First-principles data

- La6MoSe12 (R-3): DFT (PBEsol) frequency of the lowest Γ-point optical mode (negative values denote imaginary frequencies) -107.7 cm^-1
- GeBiTe2Se (C2): r2SCAN+D3(BJ) frequency of the lowest Γ-point optical mode (negative values denote imaginary frequencies) 25.50 cm^-1
- CuGaSnTe4 (I-4), keeping the CuAlSnTe4 lattice: r2SCAN meta-GGA frequency of the lowest Γ-point optical mode (negative values denote imaginary frequencies) 54.73 cm^-1
- Mg5Ni (P4/mmm): EAM (force field) (remark: doubtful: it relaxed to a cell whose proportions differ from the given one's by over 8%) frequency of the lowest Γ-point optical mode (negative values denote imaginary frequencies) 78.95 cm^-1
- Hf3NbAl2 (P-3m1): DFT (PBEsol) frequency of the lowest Γ-point optical mode (negative values denote imaginary frequencies) 58.38 cm^-1, basal-plane resistivity due to electron-phonon scattering at 300 K 105.5 μΩ cm, c-axis electron-phonon resistivity at 300 K 75.13 μΩ cm, electron-phonon coupling strength λ 0.913, electron MFP at 300 K 2.191 nm
- He (Pm-3n): DFT-LDA frequency of the lowest Γ-point optical mode (negative values denote imaginary frequencies) 76.67 cm^-1
- Zr3Ru2NiGa3 (P-62m): DFT (PBEsol) frequency of the lowest Γ-point optical mode (negative values denote imaginary frequencies) 113.6 cm^-1
- K2ZnGeCl6 (R3), +3% biaxial strain in the (10-10) plane, other dimensions held: DFT (PBEsol) frequency of the lowest Γ-point optical mode (negative values denote imaginary frequencies) 29.96 cm^-1
- Ti2Ni (I4/mmm), keeping the Ti2Pd lattice: DFT (PBEsol) frequency of the lowest Γ-point optical mode (negative values denote imaginary frequencies) 142.6 cm^-1
- CsLiI2 (P4/nmm), -3% strain applied along the [001] axis: r2SCAN meta-GGA frequency of the lowest Γ-point optical mode (negative values denote imaginary frequencies) 22.08 cm^-1, average electronic part of the relative permittivity 3.082, static refractive index n(0) averaged over directions 1.756, birefringence n_∥ − n_⊥ relative to the optic axis -0.026
- Sb3Ga2PAs4 (Imm2): PET-OMat-S (machine-learned potential) frequency of the lowest Γ-point optical mode (negative values denote imaginary frequencies) -39.91 cm^-1
- AgGaSe2 (P-4m2), +1.6% uniaxial strain along [110]: DFT (PBEsol) frequency of the lowest Γ-point optical mode (negative values denote imaginary frequencies) 39.36 cm^-1, average κ_L at 300 K 1.817 W/m-K, lattice contribution to the thermal conductivity normal to the c axis at 300 K 2.045 W/m-K, lattice thermal conductivity in the c direction at 300 K 1.361 W/m-K, orientation-averaged phonon thermal conductivity at 300 K for isotopically pure material 1.826 W/m-K; vs expt.: unstrained AgGaSe2 (I-42d): thermal conductivity 1.1 W/(m K) (single crystal, in the basal plane), thermal conductivity 1 W/(m K) (single crystal, along c); unstrained AgGaSe2 (chalcopyrite, I-42d): thermal conductivity 0.011 W/(cm K) (single crystal)
- gamma-H4NBr (P4/nmm), -0.75% strain applied along the [100] axis: HSE06+D3 frequency of the lowest Γ-point optical mode (negative values denote imaginary frequencies) 74.35 cm^-1
- kusachiite (Bi2CuO4): SevenNet-0 (machine-learned potential) (remark: not the ground state) frequency of the lowest Γ-point optical mode (negative values denote imaginary frequencies) 39.74 cm^-1
- In4P3Sb (Amm2), +1.5% biaxial strain in the (100) plane: SOGGA frequency of the lowest Γ-point optical mode (negative values denote imaginary frequencies) 35.27 cm^-1
- Be2AsN3 (Cmc21): PET-OMat-S (machine-learned potential) frequency of the lowest Γ-point optical mode (negative values denote imaginary frequencies) 204.4 cm^-1
- NaH (R3m): DFT (PBEsol) frequency of the lowest Γ-point optical mode (negative values denote imaginary frequencies) 97.24 cm^-1, average electronic part of the relative permittivity 3.257, static refractive index n(0) averaged over directions 1.805, birefringence n_∥ − n_⊥ relative to the optic axis -0.004; vs expt.: NaH (Fm-3m): refractive index 1.47 (at 589 nm, 298 K)
- BaAg2 (P6/mmm): r2SCAN meta-GGA frequency of the lowest Γ-point optical mode (negative values denote imaginary frequencies) 67.51 cm^-1
- BaMgSe2 (P63/mmc): HSE12+SOC frequency of the lowest Γ-point optical mode (negative values denote imaginary frequencies) 47.28 cm^-1
- Ti3PtS4Se2Te2 (P1): PET-OMat-S+D3(BJ) (machine-learned potential) frequency of the lowest Γ-point optical mode (negative values denote imaginary frequencies) 63.96 cm^-1
- In4GaSb5 (Imm2), (001) in-plane biaxial strain of +2.4%: r2SCAN meta-GGA frequency of the lowest Γ-point optical mode (negative values denote imaginary frequencies) 39.64 cm^-1
- omega-Ti: HSEsol frequency of the lowest Γ-point optical mode (negative values denote imaginary frequencies) 132.6 cm^-1
- Y2Ga (I4/mcm): MACE-MPA-0 (machine-learned potential) frequency of the lowest Γ-point optical mode (negative values denote imaginary frequencies) 43.30 cm^-1
- tetragonal YC2, (001) in-plane biaxial strain of -2%: PET-OMat-S (machine-learned potential) frequency of the lowest Γ-point optical mode (negative values denote imaginary frequencies) 347.3 cm^-1